At the AFQMC on cohesion (with the RPA's size correction) level, Sr2ZnTeO6 (space group C2/m) shows an AFQMC cohesive energy of 4.611 eV atom⁻¹ and a relative correlation contribution to the cohesive energy of 44 %.
According to AFQMC on cohesion (with the RPA's size correction), CuNaS$_2$ (space group Cccm, #66) has an AFQMC cohesive energy of 3.25 eV atom⁻¹ and a relative correlation contribution to the cohesive energy of 53 %.
At the AFQMC on cohesion (with the RPA's size correction) level, Al$_3$BC$_3$ (space group P6$_3$/mmc, #194) shows an AFQMC cohesive energy of 5.76 eV atom⁻¹ and a relative correlation contribution to the cohesive energy of 28 %.
According to AFQMC on cohesion (with the RPA's size correction), calcium magnesium nitride (space group P$\bar{3}$m1, #164) has an AFQMC cohesive energy of 3.888 eV atom⁻¹ and a relative correlation contribution to the cohesive energy of 45 %.